Computed values

Q: What does DFT (r2SCAN) give for tetragonal PaNS [No. 129]?
A: The elastic constant (C11) is 303 GPa, the elastic constant (C12) is 99.6 GPa, the elastic constant (C13) is 106 GPa, the elastic constant (C33) is 204 GPa, the elastic constant (C44) is 63.9 GPa and the elastic constant (C66) is 118 GPa.

Task: estimate the hybrid DFT (HSE06) result for the (100) surface of CaBiCuSe3 [P21/m] (ending in Cu over Se, from the bulk band edges).
Answer: surface electron affinity 3.4 eV

Q: What does hybrid DFT (HSE06) give for Ti replacing Nb (7-fold site) in tetragonal Nb5Se4 [No. 87] (1 in 15)?
A: The density of states within about 0.4 eV of the Fermi level is 0.401 states/eV per atom.

Task: estimate the DFT (r2SCAN) result for triclinic VAlO4 [No. 2].
Answer: distance to the next valence band 0.01 eV

Task: estimate the hybrid DFT (HSE06) result for the Zr 3d5/2 core level of monoclinic ZrS2I2 [No. 12].
Answer: binding energy from the valence band top 178.87 eV

Q: What does r²SCAN+rVV10 give for a-Zn13.8In8.7Si8.7Sn8.3O60.6 (remark: a learned potential made the glass)?
A: The density is 5.464 g/cm³, the Young's modulus is 96.940 GPa, the mean coordination of the cations is 4.928, the mean bond length is 1.990 Å and the formation energy is -2.005 eV/atom.

Task: estimate the DFT (r2SCAN) result for orthorhombic GaInCuTe4 [No. 16].
Answer: lattice constant a 5.904 Å, lattice constant b 5.959 Å, lattice constant c 6.256 Å, density 5.722 g/cm³ and mean distance to the nearest neighbour 2.624 Å

Task: estimate the PET-OMAD-S (machine-learned potential) result for rhombohedral V2NbC2 [No. 166].
Answer: elastic constant C44 87.85 GPa, Poisson's ratio (Hill average) 0.294, longitudinal speed of sound in a polycrystal 7.517 km/s, transverse speed of sound in a polycrystal 4.062 km/s and elastic Debye temperature 609.2 K